Calculated properties

With HSE, we obtain for a P substitutional on Zr (P_{Zr}) in glassy ZrO (atomic ratio Zr:O = 33.3:66.7) (site average) (remark: this method missed its lab check; a learned potential made the glass) an E_vert(0→+1) referenced to the valence band maximum of 1.03 eV, an energy separation from the vertical 0 → +1 level up to the conduction band edge of 4.18 eV, an E_vert(0→-1) referenced to the valence band maximum of 4.62 eV, an energy separation from the vertical 0 → -1 level up to the conduction band edge of 0.60 eV, an E_vert(-1→0) referenced to the valence band maximum of 1.18 eV and an energy separation from the vertical -1 → 0 level up to the conduction band edge of 4.03 eV.

Calculations on a Ba substitutional on Si (Ba_{Si}) in glassy Si₃N₄ (site average) with HSE (remark: this method missed its lab check in oxides; a learned potential made the glass; only 1 of 6 sites gave a value) yield an E_vert(0→-1) referenced to the valence band maximum of 1.98 eV and an energy separation from the vertical 0 → -1 level up to the conduction band edge of 2.46 eV.